Computed values

compound & theory & crystal density [g/cm³] & cohesive energy (E_coh) [eV per atom] & lab value \\
\hline
titanium(IV) oxide-B & r2SCAN meta-GGA & 3.72 & 6.78 & density = 3.73 g/cm³ (TiO2(B), monoclinic); TiO2 (phase not stated): cohesive energy = 458 kcal/mol (experimental atomization energy) \\